Simulation summary

1. Ag2Au3S5 (C2/m): r2SCAN meta-GGA unit cell volume 868.4 Å³, number of atoms in the cell 40
2. tetragonal MgTaOs2 (P4/mmm): vdW-DF-cx unit cell volume (4 atoms) 61.60 Å³, volume per atom 15.40 Å³
3. AuAsTe4 (C2/m): HSE06 hybrid DFT unit cell volume 317.2 Å³, number of atoms in the cell 12
4. tetragonal MgGa2SiAs4 (I-4): r²SCAN+rVV10 unit cell volume (Z = 2) 366.2 Å³, volume per atom 22.89 Å³
5. monoclinic Ru4CoIr7 (C2): MACE-MPA-0 (machine-learned potential) unit cell volume 337.1 Å³, number of formula units Z 2, volume per atom 14.05 Å³
6. monoclinic Rb2TiCl2Br4 (C2/m): GGA-PBEsol unit cell volume 534.8 Å³, number of atoms in the cell 18
7. monoclinic AuFeHf2F11 (C2/m): PBE+U unit cell volume 465.3 Å³, number of formula units Z 2
8. orthorhombic LaNiC2 (lanthanum nickel carbide) (Amm2): WC unit cell volume (Z = 2) 108.6 Å³
9. rhombohedral CaPbF6 (calcium hexafluoroplumbate) (R-3): SevenNet-l3i5 (machine-learned potential) unit cell volume (hexagonal axes, Z = 3) 315.7 Å³
10. ZrAuGe2 (P4/mmm): TPSS unit cell volume 71.41 Å³, number of atoms in the cell 4
11. orthorhombic K2Li4AsSb (Pmm2): GGA-PBEsol unit cell volume 199.0 Å³, number of formula units Z 1
12. K4IF3 (Pm-3m): PET-OMAD-S (machine-learned potential) unit cell volume 224.6 Å³, number of formula units Z 1
13. rhombohedral MgRh4Zn3 (R-3m): PET-MAD-S 1.6 (machine-learned potential) unit cell volume (hexagonal axes) 325.9 Å³, number of formula units Z 3
14. monoclinic BiCl (bismuth monochloride) (C2/m): r²SCAN+D3(BJ) unit cell volume 500.5 Å³, number of formula units Z 8
15. hexagonal SrZnAl (P-6m2): r2SCAN meta-GGA unit cell volume 77.13 Å³, number of atoms in the cell 3, volume per atom 25.71 Å³
16. ScMgZr (P4/nmm): r2SCAN meta-GGA unit cell volume (Z = 2) 140.5 Å³